Calculations on Mn5Ga3 [P6_3/mcm] with DFT (r2SCAN) yield a total magnetic moment per formula unit of 17.27 μB.
With DFT (r2SCAN), we obtain for K2SnWO6 [Fm-3m] a total magnetic moment per formula unit of 0.00 μB.